Simulation summary

HSE06 predicts that CuTa2O6 (P42/mnm) has an electron effective mass along the lightest direction of 0.96 m_0, a me* (heaviest direction) of 5.2 m_0, an electron density-of-states effective mass of 1.9 m_0, an effective density of states in the conduction band at 300 K of 6.7e+19 per cm³, an effective hole mass of 1.4 m_0 and a smallest principal hole effective mass of 1.2 m_0.

HSE06 gives SrN₂ (I4/mmm) an electron effective mass along the lightest direction of 0.20 m_0, a me* (heaviest direction) of 1.0 m_0, an electron density-of-states effective mass of 0.97 m_0, an effective density of states in the conduction band at 300 K of 2.4e+19 per cm³, an effective hole mass of 1.1 m_0 and a smallest principal hole effective mass of 1.0 m_0.

HSE06 + SOC gives Ge₅Te₄Se (I4/mmm) an electron effective mass along the lightest direction of 0.084 m_0, a me* (heaviest direction) of 0.22 m_0, an electron density-of-states effective mass of 0.48 m_0, an effective density of states in the conduction band at 300 K of 8.5e+18 per cm³, an effective hole mass of 0.034 m_0 and a smallest principal hole effective mass of 0.032 m_0.